| crystal | symmetry | method | magnetization M [μB/atom] |
|---|---|---|---|
| AcMg2FeH8 | P-3m1 | r2SCAN meta-GGA | 0.0 |
| cubic VCu₄SeCl₆ | F4̄3m, cubic | r2SCAN+U | 0.1 |
| Li4Fe5MoO10 | P1 | r2SCAN meta-GGA | 0.0 |
| monoclinic NiCuNaF₆ | P2₁, monoclinic | r2SCAN+U | 0.0 |
| SrTiSiO5 | C2/c | r2SCAN meta-GGA | 0.0 |
| triclinic BaH₂SiP₄O₁₄ | P1̄, triclinic | r2SCAN meta-GGA | 0.0 |
| SrGe4N6 | Cm | r2SCAN meta-GGA | 0.0 |
| monoclinic Al₆Sr₄O₁₁Te | Cm, monoclinic | r2SCAN meta-GGA | 0.0 |
| ZrOsSi | P-62m | GGA-PBE | 0.0 |
| monoclinic Li₂VO₅P | C2/c, monoclinic | r2SCAN+U | 0.0 |
| tetragonal Zn₃CoFeBe₃ | P4̄m2, tetragonal | vdW-DF-cx | 0.2 |
| CoAlO(AsO4) | C2/c | HSE06 hybrid DFT | 0.0 |